Simulation summary

| Compound | Symmetry | Method | Result |
|---|---|---|---|
| ZrTiNb₂N₄ | C2/m | DFT-PBE | unit cell volume 173.9 Å³; number of formula units Z 2 |
| NaScIrH₆ | F4̄3m | DFT-PBEsol | unit cell volume (Z = 4) 311.0 Å³ |
| Hf3SnO8 | P2/m | DFT-PBEsol | unit cell volume (Z = 1) 147.8 Å³; volume per atom 12.32 Å³ |
| Li12Sb3As | Pm-3m | PET-OMat-S+D3(BJ) (machine-learned potential) | unit cell volume (16 atoms) 244.9 Å³ |
| CaPd₂GeSi | I4mm | r²SCAN+D3(BJ)-ATM | unit cell volume (10 atoms) 177.7 Å³ |
| Mg₃Ir | P6₃/mmc | DFT-PBE | unit cell volume 140.6 Å³; number of atoms in the cell 8 |
| CaBiSe₂F | P4/nmm | rev-vdW-DF2 | unit cell volume (Z = 2) 238.6 Å³ |
| TiCuSb | P6₃/mmc | DFT-r2SCAN | unit cell volume (Z = 2) 101.3 Å³ |
| Zn3WN4 | I-42m | PET-OMat-S (machine-learned potential) | unit cell volume 201.0 Å³; number of atoms in the cell 16 |
| CaSc₄Zn₅ | P4/mmm | DFT-r2SCAN | unit cell volume 194.5 Å³; number of formula units Z 1 |
| Al₄Sb₃As | P4̄3m | DFT-PBE | unit cell volume (8 atoms) 227.1 Å³ |
| Ba15CaCu8O24 | C2 | r²SCAN+U | unit cell volume (96 atoms) 1611 Å³; volume per atom 16.78 Å³ |
| Al₄NPAs₂ | Pm | DFT-r2SCAN | unit cell volume (8 atoms) 148.2 Å³ |
| Nb₃Ru₄Al | P4/mmm | DFT-r2SCAN | unit cell volume 121.8 Å³; number of atoms in the cell 8 |
| RbSc₅Se₈ | C2/m | PET-OMat-S (machine-learned potential) | unit cell volume 736.0 Å³; number of atoms in the cell 28 |
| MgAl₂SnO₆ | P3̄m1 | DFT-PBEsol | unit cell volume (10 atoms) 113.4 Å³ |